{"compound": "Cr8Pt", "space_group": "I4/mmm", "method": "PBEsol+DMFT", "Sommerfeld coefficient γ [mJ/(mol K²)]": 35.649}
{"compound": "V3Ir", "space_group": "Fm-3m", "method": "PBEsol+DMFT", "Sommerfeld coefficient γ [mJ/(mol K²)]": 8.336}
{"compound": "HfZr2Ti2N5 (001) surface", "space_group": "Immm", "system": "15.6 Å film", "method": "PBEsol+DMFT", "Sommerfeld coefficient γ [mJ/(mol K²)]": 13.14}
{"compound": "TiTaSb", "space_group": "I4/mmm", "system": "+5.4% shear strain between [001] and [110]", "method": "PBEsol+DMFT", "Sommerfeld coefficient γ [mJ/(mol K²)]": 4.650}
{"compound": "Sc6Co3AsP2", "space_group": "C2", "system": "at 10 GPa", "method": "PBEsol+DMFT", "Sommerfeld coefficient γ [mJ/(mol K²)]": 23.45}
{"compound": "La2IrPd", "space_group": "Fm-3m", "system": "(110) surface, 7.6 Å film", "method": "PBEsol+DMFT", "Sommerfeld coefficient γ [mJ/(mol K²)]": 6.836}
{"compound": "NbCo3Si2", "space_group": "P4/mmm", "system": "on the lattice of NbCo3Al2", "method": "PBEsol+DMFT", "Sommerfeld coefficient γ [mJ/(mol K²)]": 20.982}
{"compound": "NiAu (101) surface", "space_group": "P4/nmm", "system": "10.4 Å film", "method": "PBEsol+DMFT", "Sommerfeld coefficient γ [mJ/(mol K²)]": 20.84}
{"compound": "Fe2Mn3Ni", "space_group": "C2/m", "method": "PBEsol+DMFT", "remark": "not the ground state", "Sommerfeld coefficient γ [mJ/(mol K²)]": 48.540}
{"compound": "Zn2SbTi3O8", "space_group": "R-3m", "system": "+2% biaxial strain in the (10-10) plane, other dimensions held", "method": "PBEsol+DMFT", "Sommerfeld coefficient γ [mJ/(mol K²)]": 23.87}
{"compound": "Co3CuAl4", "space_group": "P3m1", "method": "PBEsol+DMFT", "Sommerfeld coefficient γ [mJ/(mol K²)]": 43.928}
{"compound": "NiB", "space_group": "C2/m", "method": "PBEsol+DMFT", "Sommerfeld coefficient γ [mJ/(mol K²)]": 0.822}